Calculations on ZrTi5Co4 (P4/mmm) with r2SCAN yield a reflectance trough wavelength of 610 nm and a dip reflectivity R_dip of 50 %.

With r²SCAN+rVV10 with HSE06 band edges, we obtain for Cmcm CaPtO3(110) on F-43m InP(110) a valence band offset Ev(CaPtO3) − Ev(InP) of 0.540 eV and a conduction band offset Ec(CaPtO3) − Ec(InP) of 2.27 eV.

With r²SCAN with HSE06's shift, we obtain for amorphous Zn0.75Sn0.25O1.25 (remark: a learned potential made the glass) a refractive index n at λ = 633 nm of 2.077.

With r²SCAN+rVV10, we obtain for MnNiTeS (#160) a Bader volume averaged over Ni sites of 13.0 Å3, a Bader volume averaged over Mn sites of 12.0 Å3, a Bader volume averaged over Te sites of 30.9 Å3 and a Bader volume averaged over S sites of 26.4 Å3.

Calculations on Ca3Al2GaSi2NbO14 (#5) with SevenNet-l3i5 (machine-learned potential) yield a Hill-averaged shear modulus GH of 38.08 GPa, a Hill Young's modulus EH of 101.2 GPa, a highest Γ-point phonon frequency of the simulation cell of 949.6 cm-1, a formation energy referenced to the P321 phases of Ca3Al3Si2NbO14 and Ca3Ga3Si2NbO14 of 0.713 meV/atom, a Voigt-Reuss-Hill Poisson ratio ν_VRH of 0.329 and a polycrystalline longitudinal sound velocity of 6.467 km s⁻¹.

Calculations on GaLaSe2 (#63) with HSE06+D3 yield a net magnetization of 0.00 μ_B/atom.

Calculations on TaNbSSe3 (P-3m1) (at 8 GPa) with r²SCAN+D3(BJ) yield a C33 of 155.3 GPa, a C44 of 10.64 GPa and a Voigt-Reuss-Hill Poisson ratio ν_VRH of 0.350.

Calculations on W8Mn (I4/mmm) with r²SCAN + SOC yield a local orbital moment on Mn for spin quantisation along the c axis of 0.122 μB and an orbital moment μL of Mn with magnetisation parallel to [110] of 0.112 μB.